## Br2 Dy1 Gd1 S2 [Pmm2, orthorhombic]
r2SCAN+rVV10 results
nearest-neighbour Dy–S distance: 2.72 Å
nearest-neighbour Gd–S distance: 2.73 Å
nearest-neighbour Dy–Br distance: 2.81 Å
nearest-neighbour Gd–Br distance: 2.83 Å

## Ga2 Mn1 Ti1 [P4/mmm, tetragonal]
r2SCAN results
nearest-neighbour Mn–Ga distance: 2.69 Å
shortest Ti–Ti distance: 2.79 Å

## Be1 Cu2 Se4 Sn1 [I-4, tetragonal]
r2SCAN results
nearest-neighbour Be–Se distance: 2.25 Å
nearest-neighbour Cu–Se distance: 2.41 Å
nearest-neighbour Sn–Se distance: 2.57 Å

## C6H9BrN2O6P2 [P-1]
r2SCAN+rVV10 results
nearest-neighbour C–Br distance: 1.88 Å

## Ag1 Pa1 S4 Tl2 [P2/m, monoclinic]
r2SCAN+rVV10 results
nearest-neighbour Pa–S distance: 2.56 Å
nearest-neighbour Ag–S distance: 2.68 Å
nearest-neighbour Tl–S distance: 3.12 Å

## Al1 Cu4 Zr1 [F-43m, cubic]
r2SCAN results
shortest Cu–Cu distance: 2.44 Å
nearest-neighbour Cu–Al distance: 2.87 Å
nearest-neighbour Zr–Cu distance: 2.87 Å

## Ba3AgTl2 [Cmmm]
r2SCAN results
nearest-neighbour Ba–Ag distance: 3.51 Å
nearest-neighbour Ba–Tl distance: 3.61 Å

## Ba4Nb14O23 [Cmmm]
r2SCAN results
nearest-neighbour Nb–O distance: 1.99 Å
nearest-neighbour Ba–O distance: 2.84 Å

## Cl4 Pb1 Zn1 [I4_1/amd, tetragonal]
r2SCAN+rVV10 results
nearest-neighbour Zn–Cl distance: 2.25 Å
nearest-neighbour Pb–Cl distance: 2.93 Å

## Y2NiRuO6 [P21/c]
r2SCAN+U results
nearest-neighbour Ru–O distance: 1.96 Å
nearest-neighbour Ni–O distance: 2.04 Å
nearest-neighbour Y–O distance: 2.25 Å

## Ho2 O14 S2 Te2 Zn1 [P-1, triclinic]
r2SCAN results
nearest-neighbour S–O distance: 1.47 Å
nearest-neighbour Te–O distance: 1.88 Å
nearest-neighbour Zn–O distance: 2.02 Å
nearest-neighbour Ho–O distance: 2.24 Å

## Ba4 Ca5 Sr2 [C2/m, monoclinic]
r2SCAN results
nearest-neighbour Ba–Ca distance: 3.97 Å
nearest-neighbour Ba–Sr distance: 4.01 Å
shortest Ca–Ca distance: 4.02 Å

## Co2 Ga2 La1 [P4/nmm, tetragonal]
r2SCAN results
nearest-neighbour Co–Ga distance: 2.40 Å
nearest-neighbour La–Co distance: 3.20 Å

## Cl1 Cu1 P1 Sm1 [R-3m, rhombohedral]
r2SCAN+rVV10 results
nearest-neighbour Cu–P distance: 2.38 Å
nearest-neighbour Sm–P distance: 2.78 Å
nearest-neighbour Sm–Cl distance: 2.85 Å

## Be1 Br4 Na2 [Pnma, orthorhombic]
r2SCAN+rVV10 results
nearest-neighbour Be–Br distance: 2.17 Å
nearest-neighbour Na–Br distance: 2.87 Å

## Ba4 La2 O12 Ru1 Sb1 [C2/m, monoclinic]
r2SCAN results
nearest-neighbour Ru–O distance: 1.96 Å
nearest-neighbour Sb–O distance: 1.99 Å
nearest-neighbour La–O distance: 2.35 Å
nearest-neighbour Ba–O distance: 2.74 Å

## Fe1 Hf1 Ru1 Zr1 [F-43m, cubic]
r2SCAN results
nearest-neighbour Hf–Fe distance: 2.78 Å
nearest-neighbour Hf–Ru distance: 2.78 Å
nearest-neighbour Zr–Fe distance: 2.78 Å

## CsHg2InBr8 [P-1]
r2SCAN+rVV10 results
nearest-neighbour Hg–Br distance: 2.55 Å
nearest-neighbour In–Br distance: 2.55 Å
nearest-neighbour Cs–Br distance: 3.77 Å

## Cu1 Pb1 Se3 Sm1 [Cmcm, orthorhombic]
r2SCAN+rVV10 results
nearest-neighbour Cu–Se distance: 2.45 Å
nearest-neighbour Sm–Se distance: 2.89 Å
nearest-neighbour Pb–Se distance: 3.10 Å

## Ir1 Mo1 Zn2 [P4mm, tetragonal]
r2SCAN results
shortest Zn–Zn distance: 2.62 Å
nearest-neighbour Ir–Zn distance: 2.65 Å
nearest-neighbour Mo–Ir distance: 2.66 Å

## Cu1 Eu2 O14 S2 Te2 [P-1, triclinic]
r2SCAN+U results
nearest-neighbour S–O distance: 1.46 Å
nearest-neighbour Te–O distance: 1.89 Å
nearest-neighbour Cu–O distance: 1.94 Å
nearest-neighbour Eu–O distance: 2.34 Å

## Fr2V3O8 [P4bm]
r2SCAN+U results
nearest-neighbour V–O distance: 1.60 Å
nearest-neighbour Fr–O distance: 3.01 Å

## La1 Ni1 O6 Po1 [C2, monoclinic]
r2SCAN+U results
nearest-neighbour Ni–O distance: 1.88 Å
nearest-neighbour Po–O distance: 2.01 Å
nearest-neighbour La–O distance: 2.44 Å

## Al2 La1 Pt3 [P6/mmm, hexagonal]
r2SCAN results
nearest-neighbour Pt–Al distance: 2.56 Å
nearest-neighbour La–Al distance: 3.26 Å

## Fe3 Ga1 Ni4 [I4/mmm, tetragonal]
r2SCAN results
nearest-neighbour Fe–Ni distance: 2.50 Å
nearest-neighbour Ni–Ga distance: 2.50 Å

## neodymium ditelluride [P4/nmm, tetragonal]
r2SCAN+rVV10 results
shortest Te–Te distance: 3.18 Å
nearest-neighbour Nd–Te distance: 3.27 Å

## Al1 Mg1 O5 P1 [P2_1/c, monoclinic]
r2SCAN results
nearest-neighbour P–O distance: 1.53 Å
nearest-neighbour Al–O distance: 1.73 Å
nearest-neighbour Mg–O distance: 2.01 Å

## Ti2Mn2Co2GeSi [P-4m2]
r2SCAN results
nearest-neighbour Co–Si distance: 2.46 Å
nearest-neighbour Ti–Co distance: 2.46 Å
nearest-neighbour Ti–Mn distance: 2.46 Å
nearest-neighbour Mn–Ge distance: 2.49 Å

## O8 Ra6 Th1 [Fm-3m, cubic]
r2SCAN results
nearest-neighbour Th–O distance: 2.35 Å
nearest-neighbour Ra–O distance: 2.82 Å

## Co1 Nb6 Sn2 [P-62m, hexagonal]
r2SCAN results
nearest-neighbour Nb–Co distance: 2.48 Å
nearest-neighbour Nb–Sn distance: 2.87 Å

## Br2 Cu1 O2 Sr2 [I4/mmm, tetragonal]
r2SCAN+U+rVV10 results
nearest-neighbour Cu–O distance: 1.99 Å
nearest-neighbour Sr–O distance: 2.59 Å
nearest-neighbour Cu–Br distance: 3.04 Å

## Ag1 Cl6 Sn2 Tl1 [P1, triclinic]
r2SCAN+rVV10 results
nearest-neighbour Sn–Cl distance: 2.52 Å
nearest-neighbour Ag–Cl distance: 2.67 Å
nearest-neighbour Tl–Cl distance: 3.19 Å